Calculated properties

At the r2SCAN+rVV10 level, Cs2TeSe4 (Cmcm) shows a magnetic moment per formula unit of 0.00 μB.
According to PBE+U, GdNa5O4 (Pmmn, orthorhombic) has a magnetic moment per formula unit of 7.0 μB.
According to rev-vdW-DF2, Au4ClI3 (Imm2, orthorhombic) has a magnetic moment per formula unit of 0.00 μB.
At the DFT-PBEsol level, LiMnAsO (Pmma) shows a magnetic moment per formula unit of 0.00 μB.
According to r2SCAN+rVV10, I6Na2Te (P312, trigonal) has a magnetic moment per formula unit of 0.00 μB.
At the DFT-PBE level, K2O4S (Cmc2_1, orthorhombic) shows a magnetic moment per formula unit of 0.00 μB.
At the PBEsol+U level, CrF6La (Fm-3m, cubic) (remark: other calculations of this phase find no net moment) shows a magnetic moment per formula unit of 3.00 μB.
At the r2SCAN+rVV10 level, Be2CuGaHgTe5 (C222_1, orthorhombic) shows a magnetic moment per formula unit of 0.00 μB.
According to DFT-r2SCAN, CoSe4Sr2 (P2_1/c, monoclinic) (remark: the magnetic order is undecided) has a magnetic moment per formula unit of 2.00 μB.
At the r2SCANh level, Al5O12Sc3 (Ia-3d, cubic) shows a magnetic moment per formula unit of 0.00 μB.
According to DFT-PBEsol, CoPd (C2/m, monoclinic) (remark: another spin order may be lower) has a magnetic moment per formula unit of 2.22 μB.
According to DFT-PBE, Co2Pd (P-3m1, trigonal) has a magnetic moment per formula unit of 3.73 μB.
At the LAK level, Pd4RuTa (F-43m, cubic) (remark: another spin order may be lower) shows a magnetic moment per formula unit of 1.55 μB.
At the PBEsol+U level, Cu2MnSe2SiTe2 (Fmm2, orthorhombic) (remark: another spin order may be lower) shows a magnetic moment per formula unit of 5.00 μB.
At the r2SCAN+rVV10 level, MnMoF6 (R-3) shows a magnetic moment per formula unit of 7.00 μB.
According to r2SCAN+rVV10, Ti3CrSe8 (P-3m1) (remark: another spin order may be lower) has a magnetic moment per formula unit of 2.73 μB.